DFT results

We ran DFT-HSE06 on a defect pair of substitutional In on the Hf site and substitutional Ba on the Hf site (InHf–BaHf) in baddeleyite-type HfO2 (remark: the host may rearrange around Ba_Hf–In_Hf(-1)) and found that its transition level above valence band (-1/-3) is 2.08 eV and its transition level below conduction band (-1/-3) is 3.60 eV.
When a defect pair of substitutional O on the F site and substitutional La on the Ca site (OF–LaCa) in CaF2 (#225) is calculated with DFT-HSE06 (remark: the host may rearrange around La_Ca–O_F(-2)), the transition level above valence band (0/-2) is 9.27 eV and the transition level below conduction band (0/-2) is 0.18 eV.
We ran r2SCAN+rVV10 with HSE06 band edges on a Cd vacancy (VCd) in ordered Hg0.5Cd0.5Te0.5Se0.5 (#160) and found that its transition level above valence band (0/-1) is 0.03 eV, its transition level below conduction band (0/-1) is 0.38 eV, its transition level above valence band (-1/-2) is 0.10 eV and its transition level below conduction band (-1/-2) is 0.30 eV.
When Nb vacancy in Nb2Pd3Se8 (Pbam) is calculated with r2SCAN with HSE06 band edges, the transition level above valence band (+1/0) is 0.52 eV, the transition level below conduction band (+1/0) is 0.49 eV, the transition level above valence band (0/-1) is 0.71 eV and the transition level below conduction band (0/-1) is 0.29 eV.
When N on O's site in MoO3 (P63/m) (site 6h at 0.5 0.42 0.25) is calculated with DFT-HSE06, the transition level above valence band (+3/+2) is 0.64 eV, the transition level below conduction band (+3/+2) is 3.68 eV, the transition level above valence band (+2/+1) is 1.50 eV, the transition level below conduction band (+2/+1) is 2.82 eV, the transition level above valence band (+1/-1) is 2.32 eV and the transition level below conduction band (+1/-1) is 2.00 eV.
We ran r2SCAN with HSE06 band edges on C on O's site in 2H-CuScO2 (P63/mmc) (remark: further charges may be stable) and found that its transition level above valence band (0/-1) is 1.75 eV, its transition level below conduction band (0/-1) is 1.92 eV, its transition level above valence band (-1/-2) is 2.34 eV and its transition level below conduction band (-1/-2) is 1.33 eV.
When substitutional P on the Si site (PSi) in SrSi7N10 (#7) (Wyckoff position 2a (0.65, 0.38, 0.28)) is calculated with r2SCAN with HSE06 band edges (remark: further charges may be stable), the transition level above valence band (+1/-1) is 4.17 eV and the transition level below conduction band (+1/-1) is 1.15 eV.
We ran r2SCAN+rVV10 with HSE06 band edges on a Se vacancy (VSe) in zinc-blende CdSe and found that its transition level above valence band (+2/0) is 1.02 eV and its transition level below conduction band (+2/0) is 0.50 eV.
When an As vacancy (VAs) in chalcopyrite ZnSiAs2 (#122) is calculated with r2SCAN with HSE06 band edges, the transition level above valence band (-2/-3) is 1.73 eV and the transition level below conduction band (-2/-3) is 0.04 eV.
We ran r2SCAN with HSE06 band edges on Ti on Sr's site in SrTiO3 (P4mm) (remark: further charges may be stable; By its imaginary polar vibration the perfect crystal would distort at 0 K, and these numbers are for the undistorted form) and found that its transition level above valence band (+2/+1) is 2.60 eV.
When substitutional N on the Te site (NTe) in MgCd2Te3 (#9) (Wyckoff position 4a (0.38, 0.42, 0.13)) is calculated with r2SCAN+rVV10 with HSE06 band edges, the transition level above valence band (0/-1) is 0.10 eV and the transition level below conduction band (0/-1) is 2.05 eV.
We ran PBE0 on a defect pair of a Ga vacancy and substitutional Hf on the In site (VGa–HfIn) in InGaZnO4 (#10) (compositionally ordered alloy) (remark: Hf_In–v_Ga(+3) can rearrange into a lower defect; the host may rearrange around Hf_In–v_Ga(+3); Hf_In–v_Ga(+2) can rearrange into a lower defect; the host may rearrange around Hf_In–v_Ga(+2); Hf_In–v_Ga can rearrange into a lower defect) and found that its transition level above valence band (+3/+2) is 0.87 eV.
We ran r2SCAN with HSE06 band edges on a Cu-on-In antisite defect (CuIn) in Cu2HgIn2S5 (#8) (Wyckoff position 2a (0.79, 0, 0.81)) (remark: further charges may be stable) and found that its transition level above valence band (0/-1) is 0.03 eV, its transition level below conduction band (0/-1) is 0.72 eV, its transition level above valence band (-1/-2) is 0.11 eV and its transition level below conduction band (-1/-2) is 0.64 eV.
We ran DFT-r2SCAN on a defect pair of substitutional Se on the As site and substitutional N on the As site (SeAs–NAs) in zinc-blende GaAs (#216) (remark: the host may rearrange around N_As–Se_As(-1)) and found that its transition level above valence band (+1/-1) is 1.07 eV.
When Ca on Y's site next to interstitial H in cubic Y2O3 (Ia-3) is calculated with DFT-HSE06, the transition level above valence band (+1/0) is 0.39 eV, the transition level below conduction band (+1/0) is 5.27 eV, the transition level above valence band (0/-2) is 3.87 eV and the transition level below conduction band (0/-2) is 1.79 eV.
We ran DFT-HSE06 on a Mg-on-Hf antisite defect (MgHf) in MgHf2O5 (#63) and found that its transition level above valence band (0/-2) is 1.98 eV and its transition level below conduction band (0/-2) is 4.47 eV.
When a native Cd interstitial (Cd_i) in zinc-blende CdTe is calculated with r2SCAN+rVV10 with HSE06 band edges (remark: further charges may be stable), the transition level above valence band (+2/+1) is 1.19 eV, the transition level below conduction band (+2/+1) is 0.38 eV, the transition level above valence band (+1/0) is 1.30 eV and the transition level below conduction band (+1/0) is 0.27 eV.
We ran DD-RSH-CAM on O vacancy in tetragonal scheelite BiVO4 (I41/a) (remark: further charges may be stable) and found that its transition level above valence band (+2/+1) is 1.87 eV and its transition level below conduction band (+2/+1) is 2.03 eV.
We ran r2SCAN with HSE06 band edges on a Ga-on-P antisite defect (GaP) in Ca3Ga2P4 (#15) (8f site at (0.11, 0.33, 0.48)) and found that its transition level above valence band (+2/+1) is 0.00 eV, its transition level below conduction band (+2/+1) is 1.68 eV, its transition level above valence band (+1/0) is 0.21 eV, its transition level below conduction band (+1/0) is 1.47 eV, its transition level above valence band (0/-1) is 0.47 eV and its transition level below conduction band (0/-1) is 1.21 eV.
We ran r2SCAN with HSE06 band edges on a Se vacancy (VSe) in Zn3SeS2 (#9) (remark: further charges may be stable) and found that its transition level above valence band (+2/0) is 1.55 eV, its transition level below conduction band (+2/0) is 1.43 eV, its transition level above valence band (0/-2) is 2.57 eV and its transition level below conduction band (0/-2) is 0.42 eV.
When substitutional Be on the B site (BeB) in c-BN is calculated with r2SCAN with HSE06 band edges (remark: further charges may be stable), the transition level above valence band (0/-1) is 0.62 eV and the transition level below conduction band (0/-1) is 5.18 eV. Experimentally, BN (cubic (zincblende), F-43m) has a defect level above the valence band of 0.23 eV (single crystal, for Be, acceptor, activation energy from electrical properties). Experimentally, BN (cubic, F-43m) has a defect level above the valence band of 0.23 eV (for Be, acceptor, activation energy).
When substitutional F on the O site (FO) in orthorhombic CaTiO3 (4c lattice site at (0.48, 0.25, 0.58) in reduced coordinates) is calculated with DFT-HSE06 (remark: further charges may be stable; By its imaginary polar vibration the perfect crystal would distort at 0 K, and these numbers are for the undistorted form), the transition level above valence band (+1/0) is 3.92 eV and the transition level below conduction band (+1/0) is 0.00 eV.
When substitutional Be on the Al site (BeAl) in AlICl6 (#4) is calculated with r2SCAN+rVV10 with HSE06 band edges (remark: further charges may be stable), the transition level above valence band (0/-1) is 1.75 eV and the transition level below conduction band (0/-1) is 1.67 eV.
We ran r2SCAN with HSE06 band edges on a N-on-Al antisite defect (NAl) in Al5C3N (#186) (Wyckoff site 2b, x = 1/3, y = 2/3, z = 0.89) (remark: further charges may be stable) and found that its transition level above valence band (0/-1) is 1.46 eV, its transition level below conduction band (0/-1) is 0.17 eV, its transition level above valence band (-1/-2) is 1.55 eV and its transition level below conduction band (-1/-2) is 0.08 eV.
When substitutional Cl on the Se site (ClSe) in CsAs2Se3 (#62) (4c lattice site at (0.09, 0.25, 0.59) in reduced coordinates) is calculated with r2SCAN+rVV10 with HSE06 band edges, the transition level above valence band (+1/0) is 1.16 eV, the transition level below conduction band (+1/0) is 0.91 eV, the transition level above valence band (0/-1) is 1.28 eV and the transition level below conduction band (0/-1) is 0.80 eV.
When substitutional Al on the Zn site (AlZn) in YZnPO (#166) is calculated with DFT-HSE06, the transition level above valence band (+1/0) is 1.85 eV, the transition level below conduction band (+1/0) is 0.19 eV, the transition level above valence band (0/-1) is 1.87 eV and the transition level below conduction band (0/-1) is 0.17 eV.
When substitutional Se on the P site (SeP) in AlGeP (#156) (Wyckoff site 1b, x = 1/3, y = 2/3, z = 0.08) is calculated with r2SCAN with HSE06 band edges (remark: further charges may be stable), the transition level above valence band (+1/0) is 1.25 eV and the transition level below conduction band (+1/0) is 0.04 eV.
We ran r2SCAN+rVV10 with HSE06 band edges on a B vacancy (VB) in BS2 (#14) (4e (0.02, 0.13, 0.25)) and found that its transition level above valence band (+1/0) is 0.29 eV, its transition level below conduction band (+1/0) is 2.97 eV, its transition level above valence band (0/-1) is 1.42 eV and its transition level below conduction band (0/-1) is 1.84 eV.
We ran DD-RSH-CAM on Se on Ge's site in GeSeS (P21/c) (remark: further charges may be stable) and found that its transition level above valence band (+2/0) is 1.17 eV and its transition level below conduction band (+2/0) is 2.03 eV.
We ran r2SCAN with HSE06 band edges on substitutional Mn on the Sr site (MnSr) in Sr2O(CN2) (#166) and found that its transition level above valence band (+1/0) is 1.63 eV, its transition level below conduction band (+1/0) is 3.29 eV, its transition level above valence band (0/-1) is 4.23 eV, its transition level below conduction band (0/-1) is 0.68 eV, its transition level above valence band (-1/-2) is 4.63 eV and its transition level below conduction band (-1/-2) is 0.28 eV.
We ran DFT-HSE06 on substitutional F on the Se site (FSe) in ordered CdTe0.75Se0.25 (#215) and found that its transition level above valence band (+1/0) is 1.43 eV and its transition level below conduction band (+1/0) is 0.01 eV.
We ran DD-RSH-CAM on Al vacancy in Al2GeO4F2 (Pnma) and found that its transition level above valence band (-2/-3) is 5.08 eV and its transition level below conduction band (-2/-3) is 4.05 eV.